monoclinic Ag₂AuZn₈ [C2/m]; r2SCAN meta-GGA; unscreened Drude ħω_p 6.37 eV; smallest principal value of unscreened ħω_p 5.46 eV; lowest plasmon energy ħω_pl 10.91 eV; localised surface plasmon Q factor (−ε_1/ε_2) for 633 nm light 0.68; solar energy absorption of an opaque layer 23 %; daylight transmittance of a 10 nm film 15 %
tetragonal Sc₂Mg₂CuAgAu₂ [P4̄m2]; r2SCAN meta-GGA; unscreened Drude ħω_p 5.61 eV; smallest principal value of unscreened ħω_p 5.53 eV; lowest plasmon energy ħω_pl 11.90 eV; localised surface plasmon Q factor (−ε_1/ε_2) for 633 nm light 0.82; solar energy absorption of an opaque layer 32 %; daylight transmittance of a 10 nm film 46 %
orthorhombic La₂RhGa₅ [Cmcm]; r2SCAN meta-GGA; unscreened Drude ħω_p 2.74 eV; smallest principal value of unscreened ħω_p 2.10 eV; lowest plasmon energy ħω_pl 13.30 eV; localised surface plasmon Q factor (−ε_1/ε_2) for 633 nm light 0.12; solar energy absorption of an opaque layer 39 %; daylight transmittance of a 10 nm film 20 %
orthorhombic La₃Pd₂Si₃ [Cmcm]; r2SCAN meta-GGA; unscreened Drude ħω_p 2.07 eV; smallest principal value of unscreened ħω_p 1.55 eV; lowest plasmon energy ħω_pl 13.56 eV; solar energy absorption of an opaque layer 51 %; daylight transmittance of a 10 nm film 32 %; width of the hyperbolic frequency range 0.00 eV
orthorhombic V₃Fe₄Al [Pmmm]; r2SCAN meta-GGA; unscreened Drude ħω_p 3.67 eV; smallest principal value of unscreened ħω_p 2.98 eV; lowest plasmon energy ħω_pl 16.91 eV; solar energy absorption of an opaque layer 42 %; daylight transmittance of a 10 nm film 25 %; width of the hyperbolic frequency range 0.00 eV
rhombohedral Pd₃Zn₃Si [R3̄m]; r2SCAN meta-GGA; unscreened Drude ħω_p 5.79 eV; smallest principal value of unscreened ħω_p 5.66 eV; lowest plasmon energy ħω_pl 13.22 eV; localised surface plasmon Q factor (−ε_1/ε_2) for 633 nm light 1.3; solar energy absorption of an opaque layer 28 %; daylight transmittance of a 10 nm film 43 %
orthorhombic CaAg₆In₆ [Immm]; r2SCAN meta-GGA; unscreened Drude ħω_p 5.02 eV; smallest principal value of unscreened ħω_p 4.56 eV; lowest plasmon energy ħω_pl 9.56 eV; localised surface plasmon Q factor (−ε_1/ε_2) for 633 nm light 0.86; solar energy absorption of an opaque layer 26 %; daylight transmittance of a 10 nm film 19 %
BaLaMg10 [Pmmm]; r2SCAN meta-GGA; unscreened Drude ħω_p 3.46 eV; smallest principal value of unscreened ħω_p 2.96 eV; lowest plasmon energy ħω_pl 9.98 eV; localised surface plasmon Q factor (−ε_1/ε_2) for 633 nm light 0.71; solar energy absorption of an opaque layer 31 %; daylight transmittance of a 10 nm film 24 %
tetragonal Hf₄AgIn₅ [P4/mmm]; r2SCAN meta-GGA; unscreened Drude ħω_p 4.64 eV; smallest principal value of unscreened ħω_p 3.67 eV; lowest plasmon energy ħω_pl 13.51 eV; solar energy absorption of an opaque layer 45 %; daylight transmittance of a 10 nm film 22 %; width of the hyperbolic frequency range 0.00 eV
orthorhombic ZrNb₅ [Cmmm]; r2SCAN meta-GGA; unscreened Drude ħω_p 6.36 eV; smallest principal value of unscreened ħω_p 5.25 eV; lowest plasmon energy ħω_pl 10.34 eV; localised surface plasmon Q factor (−ε_1/ε_2) for 633 nm light 0.32; solar energy absorption of an opaque layer 31 %; daylight transmittance of a 10 nm film 25 %
orthorhombic Hf₃NiCu₂ [Cmmm]; r2SCAN meta-GGA; unscreened Drude ħω_p 4.29 eV; smallest principal value of unscreened ħω_p 4.16 eV; lowest plasmon energy ħω_pl 15.13 eV; localised surface plasmon Q factor (−ε_1/ε_2) for 633 nm light 0.16; solar energy absorption of an opaque layer 42 %; daylight transmittance of a 10 nm film 33 %
rhombohedral NiCu₆Zn₁₂ [R3̄]; r2SCAN meta-GGA; unscreened Drude ħω_p 5.76 eV; smallest principal value of unscreened ħω_p 5.70 eV; lowest plasmon energy ħω_pl 12.77 eV; localised surface plasmon Q factor (−ε_1/ε_2) for 633 nm light 0.49; solar energy absorption of an opaque layer 29 %; daylight transmittance of a 10 nm film 16 %
rhombohedral SrPdGa₂ [R3̄m]; r2SCAN meta-GGA; unscreened Drude ħω_p 5.23 eV; smallest principal value of unscreened ħω_p 2.69 eV; lowest plasmon energy ħω_pl 12.32 eV; localised surface plasmon Q factor (−ε_1/ε_2) for 633 nm light 0.95; solar energy absorption of an opaque layer 41 %
tetragonal NiIr₄In₅ [P4/mmm]; r2SCAN meta-GGA; unscreened Drude ħω_p 5.40 eV; smallest principal value of unscreened ħω_p 5.07 eV; lowest plasmon energy ħω_pl 14.69 eV; localised surface plasmon Q factor (−ε_1/ε_2) for 633 nm light 0.06; solar energy absorption of an opaque layer 42 %; daylight transmittance of a 10 nm film 35 %
Ba2Zn4GaSn3 [P-4m2]; r2SCAN meta-GGA; unscreened Drude ħω_p 3.83 eV; smallest principal value of unscreened ħω_p 2.03 eV; lowest plasmon energy ħω_pl 11.32 eV; solar energy absorption of an opaque layer 43 %; daylight transmittance of a 10 nm film 19 %; width of the hyperbolic frequency range 0.00 eV
orthorhombic Na₂HgPb [Cmcm]; r2SCAN meta-GGA; unscreened Drude ħω_p 2.23 eV; smallest principal value of unscreened ħω_p 1.10 eV; lowest plasmon energy ħω_pl 8.85 eV; localised surface plasmon Q factor (−ε_1/ε_2) for 633 nm light 0.50; solar energy absorption of an opaque layer 40 %; daylight transmittance of a 10 nm film 28 %
hexagonal ScCo₂Ga₃ [P6/mmm]; r2SCAN meta-GGA; unscreened Drude ħω_p 2.51 eV; smallest principal value of unscreened ħω_p 2.16 eV; lowest plasmon energy ħω_pl 16.12 eV; localised surface plasmon Q factor (−ε_1/ε_2) for 633 nm light 0.05; solar energy absorption of an opaque layer 47 %; daylight transmittance of a 10 nm film 33 %
HoMn12 [I-4m2]; r2SCAN meta-GGA; unscreened Drude ħω_p 1.24 eV; smallest principal value of unscreened ħω_p 0.86 eV; lowest plasmon energy ħω_pl 13.35 eV; solar energy absorption of an opaque layer 47 %; daylight transmittance of a 10 nm film 28 %; width of the hyperbolic frequency range 0.00 eV
orthorhombic HfRhZn₂ [Pmmn]; r2SCAN meta-GGA; unscreened Drude ħω_p 4.24 eV; smallest principal value of unscreened ħω_p 3.67 eV; lowest plasmon energy ħω_pl 15.71 eV; solar energy absorption of an opaque layer 46 %; daylight transmittance of a 10 nm film 20 %; width of the hyperbolic frequency range 0.00 eV
Y4CuZn2Al [R-3m]; r2SCAN meta-GGA; unscreened Drude ħω_p 3.60 eV; lowest plasmon energy ħω_pl 12.78 eV; solar energy absorption of an opaque layer 48 %; daylight transmittance of a 10 nm film 26 %; width of the hyperbolic frequency range 0.00 eV; ⟨ε_2^inter⟩ (800–2500 nm) 16
monoclinic Ag₇Ga₅ [C2/m]; r2SCAN meta-GGA; unscreened Drude ħω_p 6.20 eV; smallest principal value of unscreened ħω_p 5.89 eV; lowest plasmon energy ħω_pl 10.95 eV; localised surface plasmon Q factor (−ε_1/ε_2) for 633 nm light 0.95; solar energy absorption of an opaque layer 21 %; daylight transmittance of a 10 nm film 18 %
La3YIr8 [R3m]; r2SCAN meta-GGA; unscreened Drude ħω_p 2.43 eV; lowest plasmon energy ħω_pl 12.69 eV; localised surface plasmon Q factor (−ε_1/ε_2) for 633 nm light 0.56; solar energy absorption of an opaque layer 35 %; daylight transmittance of a 10 nm film 18 %; width of the hyperbolic frequency range 0.00 eV
rhombohedral Y₈CAs₃Se₃ [R3̄m]; r²SCAN+rVV10; unscreened Drude ħω_p 3.05 eV; lowest plasmon energy ħω_pl 16.12 eV; solar energy absorption of an opaque layer 63 %; daylight transmittance of a 10 nm film 63 %; width of the hyperbolic frequency range 0.00 eV; ⟨ε_2^inter⟩ (800–2500 nm) 8.9
hexagonal Ti₄GaSiN₂ [P6̄m2]; r2SCAN meta-GGA; unscreened Drude ħω_p 4.08 eV; smallest principal value of unscreened ħω_p 2.89 eV; lowest plasmon energy ħω_pl 15.89 eV; solar energy absorption of an opaque layer 43 %; daylight transmittance of a 10 nm film 22 %; width of the hyperbolic frequency range 0.00 eV